{"compound": "cubic lithium bismuthide", "method": "DFT (PBEsol)", "conventional cell volume (16 atoms) [Å³]": 294.3}
{"compound": "Y₂Cr₃FeCo₂C₂", "space_group": "Fmmm, #69", "method": "PET-OMat-S (machine-learned potential)", "remark": "not the ground state", "conventional cell volume (40 atoms) [Å³]": 512.8}
{"compound": "CsCuClI", "space_group": "Cmcm, #63", "method": "DFT (r2SCAN)", "conventional cell volume (Z = 4) [Å³]": 535.8, "volume per atom [Å³]": 33.49}
{"compound": "RuCuAg", "space_group": "I4mm, #107", "method": "DFT (PBEsol)", "conventional cell volume (6 atoms) [Å³]": 82.77}
{"compound": "CuFe₄AlS₈", "space_group": "F4̄3m, #216", "method": "DFT (r2SCAN)", "conventional cell volume (Z = 4) [Å³]": 993.4}
{"compound": "Sr₂ZrSnO₆", "space_group": "C2/m, #12", "method": "MACE-MPA-0+D3(BJ) (machine-learned potential)", "conventional cell volume [Å³]": 275.6, "number of formula units Z": 2}
{"compound": "Sr₂Cu₃GaSn₄", "space_group": "P4̄m2, #115", "method": "PET-MAD-S 1.6 (machine-learned potential)", "conventional cell volume (Z = 1) [Å³]": 226.1}
{"compound": "Zn₃Te₂Se", "space_group": "Cc, #9", "method": "r²SCAN+rVV10", "conventional cell volume [Å³]": 628.1, "number of formula units Z": 4}
{"compound": "V₄CrAl", "space_group": "P2/m, #10", "method": "DFT (r2SCAN)", "conventional cell volume [Å³]": 80.82, "number of atoms in the cell": 6}
{"compound": "SrNi₂Si", "space_group": "Pmmn, #59", "method": "r²SCAN+rVV10", "conventional cell volume (8 atoms) [Å³]": 144.9}
{"compound": "ScWO₄", "space_group": "Cmmm, #65", "method": "DFT (r2SCAN)", "conventional cell volume (12 atoms) [Å³]": 140.1}
{"compound": "BaAg₂O₂", "space_group": "P3̄m1, #164", "method": "DFT (r2SCAN)", "conventional cell volume [Å³]": 87.55, "number of atoms in the cell": 5, "volume per atom [Å³]": 17.51}
{"compound": "KLiTaNbO₆", "space_group": "R3, #146", "method": "MACE-MPA-0 (machine-learned potential)", "conventional cell volume (hexagonal axes) [Å³]": 395.5, "number of formula units Z": 3, "volume per atom [Å³]": 13.18}
{"compound": "CsRbHgTe", "space_group": "F4̄3m, #216", "method": "DFT (r2SCAN)", "conventional cell volume [Å³]": 688.4, "number of formula units Z": 4}
{"compound": "Cd₂ZnTe₃", "space_group": "I4̄m2, #119", "method": "RPBE", "conventional cell volume (12 atoms) [Å³]": 420.7}
{"compound": "Li₂MoS₄", "space_group": "I4̄2m, #121", "method": "optPBE-vdW", "conventional cell volume (Z = 2) [Å³]": 351.6, "volume per atom [Å³]": 25.11}
{"compound": "Ca₃Ir₂Si₄", "space_group": "C2/m, #12", "method": "DFT (r2SCAN)", "conventional cell volume [Å³]": 351.9, "number of formula units Z": 2, "volume per atom [Å³]": 19.55}
{"compound": "LiSr4BiTe3", "space_group": "P-3m1", "method": "r²SCAN+rVV10", "conventional cell volume [Å³]": 621.5, "number of formula units Z": 2}
{"compound": "HfTa2Al2", "space_group": "P4/mbm", "method": "DFT (PBEsol)", "conventional cell volume [Å³]": 173.6, "number of formula units Z": 2, "volume per atom [Å³]": 17.36}
{"compound": "HfZrS₄", "space_group": "I4̄m2, #119", "method": "MACE-MPA-0 (machine-learned potential)", "conventional cell volume [Å³]": 284.7, "number of formula units Z": 2}
{"compound": "L12 NbCo₃", "method": "DFT (PBE)", "conventional cell volume (Z = 1) [Å³]": 48.04}
{"compound": "Hf₂TiVO₈", "space_group": "P2/m, #10", "method": "SevenNet-l3i5 (machine-learned potential)", "conventional cell volume (12 atoms) [Å³]": 139.3}
{"compound": "SrMg₂PtSi", "space_group": "I4mm, #107", "method": "r²SCAN+D3(BJ)", "conventional cell volume (Z = 2) [Å³]": 217.1}
{"compound": "RbTlS", "space_group": "R3m", "method": "DFT (r2SCAN)", "conventional cell volume (hexagonal axes) [Å³]": 309.5, "number of atoms in the cell": 9}
{"compound": "Ti₆ZnAs₂", "space_group": "P6̄2m, #189", "method": "mBEEF", "conventional cell volume [Å³]": 142.9, "number of formula units Z": 1, "volume per atom [Å³]": 15.87}
{"compound": "ZrPdSi", "space_group": "P6₃mc, #186", "method": "DFT (PBEsol)", "conventional cell volume (Z = 2) [Å³]": 100.0}
{"compound": "ZrAgGa2", "space_group": "P4/mmm", "method": "LAK", "conventional cell volume [Å³]": 74.10, "number of atoms in the cell": 4}
{"compound": "Sr₂TiO(AsO₄)₂", "space_group": "Cc, #9", "method": "DFT (r2SCAN)", "conventional cell volume [Å³]": 735.3, "number of atoms in the cell": 56, "volume per atom [Å³]": 13.13}
{"compound": "TaNbN₂", "space_group": "Imm2, #44", "method": "DFT (PBEsol)", "conventional cell volume [Å³]": 85.06, "number of formula units Z": 2}
{"compound": "In₂TeS", "space_group": "Ima2, #46", "method": "PET-MAD-S 1.6 (machine-learned potential)", "conventional cell volume [Å³]": 479.6, "number of formula units Z": 4}
{"compound": "potassium metavanadate", "space_group": "Pbcm, #57", "method": "r²SCAN+rVV10", "conventional cell volume (20 atoms) [Å³]": 303.6}
{"compound": "Ti₂Si", "space_group": "P6₃/mmc, #194", "method": "DFT (r2SCAN)", "conventional cell volume (Z = 2) [Å³]": 89.78}